K$_2$NaGaP$_2$ (Ibam, no. 72)
functional: r2SCAN+rVV10
calculated Kane energy parameter of the lowest vertical band-to-band transition: 0.04 eV
calculated absorption onset relative to the band gap: 0.25 eV

CsLuF4 (Cmcm), gap: HSE06, wavelength: 589, thickness: 500
functional: r2SCAN meta-GGA
calculated Kane energy parameter of the lowest vertical band-to-band transition: 0.37 eV

MgIn$_2$Te$_4$ (I$\bar{4}$, no. 82), gap: HSE06, wavelength: 589, thickness: 500
functional: r2SCAN+rVV10
calculated Kane energy parameter of the lowest vertical band-to-band transition: 6.98 eV

YCuMgS$_3$ (Cmcm, no. 63)
functional: r2SCAN meta-GGA
calculated Kane energy parameter of the lowest vertical band-to-band transition: 0.10 eV

K2MgCdBr6 (Pmn21), gap: G0W0, wavelength: 589, thickness: 500
functional: r2SCAN meta-GGA
calculated Kane energy parameter of the lowest vertical band-to-band transition: 1.13 eV

SbPO$_4$ (P2$_1$/m, no. 11)
functional: r2SCAN+rVV10
calculated Kane energy parameter of the lowest vertical band-to-band transition: 3.16 eV

Ba$_3$Ga$_2$N$_4$ (Pnna, no. 52), gap: HSE06, wavelength: 589, thickness: 500
functional: r2SCAN meta-GGA
calculated Kane energy parameter of the lowest vertical band-to-band transition: 0.04 eV

KAuHg$_2$H$_2$ (Immm, no. 71)
functional: r2SCAN+rVV10
calculated Kane energy parameter of the lowest vertical band-to-band transition: 3.08 eV
calculated absorption onset relative to the band gap: 0.62 eV

Ag$_2$ZnP$_2$O$_7$ (P4$_2$/mnm, no. 136), gap: own, wavelength: 486, thickness: 500
functional: r2SCAN meta-GGA
calculated Kane energy parameter of the lowest vertical band-to-band transition: 0.00 eV
refractive index n (λ = 486 nm): 1.82
birefringence (λ = 486 nm): 0.017

SnS (Pnma, no. 62)
functional: r2SCAN meta-GGA
calculated Kane energy parameter of the lowest vertical band-to-band transition: 2.94 eV

SbSiTe3 (R-3)
functional: r2SCAN+rVV10
calculated Kane energy parameter of the lowest vertical band-to-band transition: 0.87 eV
calculated absorption onset relative to the band gap: 0.29 eV

Hg8Sb3O4F15 (P-1)
functional: r2SCAN meta-GGA
calculated Kane energy parameter of the lowest vertical band-to-band transition: 0.41 eV

Au$_3$Sc$_2$InO$_6$ (P6$_3$/mcm, no. 193)
functional: r2SCAN+rVV10
calculated Kane energy parameter of the lowest vertical band-to-band transition: 0.00 eV

NaMgN (P4/nmm, no. 129)
functional: r2SCAN meta-GGA
calculated Kane energy parameter of the lowest vertical band-to-band transition: 4.77 eV
calculated absorption onset relative to the band gap: 0.09 eV

cubic CdO2 (Pa-3)
functional: r2SCAN meta-GGA
calculated Kane energy parameter of the lowest vertical band-to-band transition: 0.00 eV

Rb2Sn2O3 (I213), gap: G0W0, wavelength: 450, thickness: 500
functional: r2SCAN+rVV10
calculated Kane energy parameter of the lowest vertical band-to-band transition: 3.63 eV

Ba2TiSnO6 (Fm-3m)
functional: r2SCAN meta-GGA
calculated Kane energy parameter of the lowest vertical band-to-band transition: 0.00 eV

Ag2TmAsS4 (P2), gap: HSE06, wavelength: 589, thickness: 500
functional: DFT (PBE)
remark: 4f levels left out
calculated Kane energy parameter of the lowest vertical band-to-band transition: 0.61 eV

SrZrSe$_2$S (Pnma, no. 62), gap: HSE06, wavelength: 589, thickness: 500
functional: r2SCAN+rVV10
calculated Kane energy parameter of the lowest vertical band-to-band transition: 0.00 eV

KAuTe$_2$ (P4/mbm, no. 127), gap: HSE06, wavelength: 589, thickness: 500
functional: r2SCAN+rVV10
calculated Kane energy parameter of the lowest vertical band-to-band transition: 0.04 eV

Sn$_5$Sb$_2$Te$_6$Se$_2$ (P$\bar{3}$m1, no. 164), gap: HSE06, wavelength: 589, thickness: 500
functional: r2SCAN+rVV10
calculated Kane energy parameter of the lowest vertical band-to-band transition: 0.55 eV

KAgO$_2$ (Cmcm, no. 63)
functional: r2SCAN meta-GGA
calculated Kane energy parameter of the lowest vertical band-to-band transition: 0.00 eV

La4Sn2BrCl3 (P3m1), gap: HSE06, wavelength: 589, thickness: 500
functional: r2SCAN+rVV10
calculated Kane energy parameter of the lowest vertical band-to-band transition: 0.39 eV

AsTeI (P2$_1$/m, no. 11), gap: HSE06, wavelength: 589, thickness: 500
functional: r2SCAN+D4
calculated Kane energy parameter of the lowest vertical band-to-band transition: 1.27 eV